First-principles data

With r2SCAN+rVV10 with HSE06 band edges, we obtain for a selenium vacancy in In2Li2Se6Si (Cc) (Wyckoff 4a (0.2, 0.26, 0.06), at the chemical potential limit that most favors the defect) (remark: further charges may be stable) a defect formation enthalpy with the Fermi energy at midgap of 1.19 eV. Calculations on InN2Zr3 (P6_3/mmc) with r²SCAN yield a highest phonon energy ħω_max of 63 meV. With r²SCAN, we obtain for Cu4MgSc2Y (R-3m) an elastic shear modulus of 35.4 GPa, an E-modulus of 92.1 GPa, a ν of 0.30, a ρ_calc of 5.38 g cm⁻³, an inverse volume compressibility of 74.9 GPa and a Ranganathan–Ostoja-Starzewski anisotropy index of 0.58. Calculations on Cr2Na3PuS6 (C2/m) with r²SCAN yield an occupied S 3p band centre relative to the VBM of -3.49 eV. With r2SCAN + spin-orbit coupling, we obtain for BiCuMo2O8 (P1) (remark: The undoped crystal's own electrons and holes change the coefficient by 10 μV/K or more up to 10¹⁸ per cm³ at 600 K and up to 10²⁰ at 900 K, and the second set's often at heavier doping and lower temperature too. Those values, of which some even have their sign reversed, hang on the gap, and on giving electrons and holes the same relaxation time. r2SCAN usually makes a gap too narrow. HSE06 gives these bands a gap of 1.65 eV; The holes are so heavy that they may hop rather than move in bands, which the calculation assumes) a thermopower S (undoped, T = 600 K) of -489 uV/K and a thermopower S (undoped, T = 900 K) of -353 uV/K. Calculations on AgCuInSn (Pmm2) with GGA-PBEsol yield a cell volume per atom of 19.9 Å^3/atom. With r²SCAN, we obtain for NaLiGa2Si4O12 (C2) an electron effective mass m* of 0.45 m_0. Calculations on CrF8Mn2Na (Cmmm) with r2SCAN+U yield a c-axis hole effective mass of 1.6 m_0 and an effective hole mass parallel to b of 4.6 m_0. With r2SCAN+rVV10, we obtain for GaGeKSe4 (I-4) a bulk modulus B of 21 GPa. With PET-OMAD-S (machine-learned potential), we obtain for BeMg3Te4 (Cm) (-0.5% axial strain in the [010] direction) a cell volume per atom of 30.1 Å^3/atom. With r²SCAN, we obtain for As2CoLaRh (P4/nmm) a color coordinate L* of 73, an a* of 5, a colour coordinate b* of 4 and a C* of 6. Calculations on C12H14Cl4N2O2U (P-1) with r2SCAN+rVV10 shifted to the HSE06 gap yield a long-wavelength refractive index of 1.73, a high-frequency dielectric constant of 3.00, a refractive index n (λ = 589 nm) of 1.76, a zero-frequency electronic birefringence Δn(0) of 0.216, a Δn at 589 nm of 0.238 and a constringence of 32. With r²SCAN, we obtain for CrMgN2 (P6_3/mmc) (calculated at 300 K) an upper cut-off frequency enclosing 50% of the integrated spectral thermal conductivity κ(ω) of 188 1/cm and an upper cut-off frequency enclosing 90% of the integrated spectral thermal conductivity κ(ω) of 345 1/cm. With r2SCAN+U, we obtain for CuO6VW (R3) a ρ_calc of 6.48 g cm⁻³ and an energy relative to competing phases of 87 meV/atom. Calculations on AlMgSe4Y (Imma) with r2SCAN+rVV10 shifted to the HSE06 gap yield a long-wavelength refractive index of 2.48, a high-frequency dielectric constant of 6.16, a refractive index n (λ = 589 nm) of 2.64, a zero-frequency electronic birefringence Δn(0) of 0.019, a Δn at 589 nm of 0.083 and a photon energy hν at the 1 per micron onset of direct absorption of 2.49 eV. With r²SCAN, we obtain for AgScYZn (F-43m) a λ at the reflectance dip of 460 nm and a reflectance R(λ_dip) of 30 %. With TASK, we obtain for Co6TiSi4 (P-6m2) (at 4 GPa) an electronic DOS in a window of about ±0.4 eV centered on the Fermi energy of 0.638 states/eV per atom. Calculations on Ni9CuAl2 (P4/mmm) with r²SCAN yield a ħω_p of 4.16 eV, an rms electron group velocity at E_F of 3.34 ×10⁵ m/s, a ρ_0λ product of 11.8 ×10⁻¹⁶ Ω m², a ħω_p,min of 3.66 eV, a Drude plasma energy (maximum over directions) of 4.39 eV and a ρλ along the most favorable axis of 10.4 ×10⁻¹⁶ Ω m². Calculations on ScTe5Y4 (I4/mmm) with r2SCAN+rVV10 yield a bulk modulus B of 67 GPa. Calculations on GeIr2Pd (Cmcm) with r²SCAN yield a magnetic moment per atom of 0.00 μB/atom. Calculations on holes in ZnC2O4N4H6 (Pc) with r2SCAN + spin-orbit coupling yield a maximum S²σ/τ at 300 K of 22 ×10¹⁰ W/(m K² s), a maximum S²σ/τ at 600 K of 33 ×10¹⁰ W/(m K² s) and a maximum S²σ/τ at 900 K of 33 ×10¹⁰ W/(m K² s). Calculations on Co3Ni (I4/mmm) with SevenNet-l3i5 (machine-learned potential) yield a cell volume per atom of 10.9 Å^3/atom. With r²SCAN, we obtain for La2Zn2Al (Cmmm) a ρλ along the worst axis of 17.1 ×10⁻¹⁶ Ω m². Calculations on Ta3Ru (Fm-3m) with LAK yield a theoretical bandgap of 0.00 eV. Calculations on GeO5Sn3 (P2_1) with r²SCAN yield a Ge 4p orbital occupancy per atom of 1.0, an occupied Ge 4p band centre relative to the VBM of -5.88 eV, an O 2p orbital occupancy per atom of 5.0 and an occupied O 2p band centre relative to the VBM of -4.44 eV. With r²SCAN, we obtain for Al2Ru (I4/mmm) a color coordinate L* of 73, an a* of 1, a colour coordinate b* of -6 and a C* of 6. With r²SCAN, we obtain for AgBZr (Cmcm) an optical absorption per unit volume of a small spherical particle in water between 400 and 700 nm of 15 μm²/μm³ and an optical absorption per unit volume of a small spherical particle in water between 700 and 1350 nm of 5.5 μm²/μm³. With PET-OMat-S (machine-learned potential), we obtain for Ba2LaO6Ru (R-3) (-1% axial strain in the [11-20] direction) (remark: not the ground state; without LO-TO splitting) a highest Γ-point phonon frequency of 705 1/cm. Calculations on Au (111)/LiF (110) with r2SCAN+rVV10 yield a film–substrate separation of 2.69 Å. Calculations on a La3N3Pt2Si2(1 0 1) slab (I4/mmm) (outermost layer a half-occupied layer of La, subsurface N and La and, on the other side, outermost layer a half-occupied layer of La, subsurface Pt) with r²SCAN yield an average surface energy of 1.31 J/m2 and a mean tensile surface stress τ (in-plane average) of 0.1 N/m. With HSE, we obtain for C2SbSc4Sn (P-6m2) a formation energy of -0.86 eV atom⁻¹. Calculations on Mn3Sn2 (Pnma) (-1.5% biaxial strain in the (001) plane) with HSE12 (remark: doubtful) yield a cell volume per atom of 20.7 Å^3/atom.